Formula	Space group	System	Theory	Result
LaLuO3–PbSnO3 heterointerface on PbSnO3(001)	-	-	a dielectric-dependent hybrid + spin-orbit coupling	valence band offset of LaLuO3 with respect to PbSnO3 -0.142 eV; calculated Eg(LaLuO3) 6.577 eV; calculated Eg(PbSnO3) 3.003 eV
triclinic MgNb4VO12	P1	-	r2SCAN+U	antiferromagnetic transition temperature 4.5 K; mean-field transition temperature TMF 12 K; Curie-Weiss temperature θCW -8.9 K; magnon band width 2.5 meV; spin-wave velocity along the fastest direction 1.6 km/s; lowest magnon velocity 0.37 km/s
monoclinic Ba3Ca2Si2N6	C2/c	-	DFT-r2SCAN	average volume per atom 17.2 Å3/atom
monoclinic Sr2Ca3Pt2	C2/m	-	DFT-r2SCAN	NN Ca–Pt separation 2.96 Å; NN Sr–Pt separation 3.10 Å
trigonal LiPtIO6	P-31c	-	DFT-r2SCAN	absolute value of eQV_zz/h at the iodine nucleus 138 MHz; highest NQR transition frequency for I 41.5 MHz; electric field gradient (EFG) Vzz at oxygen nuclei -15.9 ×10²¹ V/m²; EFG asymmetry (O) 0.62; absolute value of eQV_zz/h at the oxygen nucleus 9.82 MHz; highest NQR transition frequency for O 2.77 MHz
tetragonal Y2AgSi2	P4/mbm	-	DFT-r2SCAN	shear modulus μ 54.9 GPa; Young's modulus 136 GPa; lateral contraction ratio ν 0.24; crystal density 5.44 g/cm3; B 86.7 GPa; universal anisotropy index (5G_V/GR + KV/KR − 6) 0.89
tetragonal Al2GeTe	I-42d	-	r2SCAN+rVV10	energy above the hull (EAH) 0.0 meV/atom; E_coh 3.76 eV per atom; crystal density 3.98 g/cm3; ΔHf (incl. SOC) -0.244 eV per atom
Sc2GaN3	Immm	+1.2% biaxial strain in the (001) plane	DFT-HSE06	calculated band gap 2.00 eV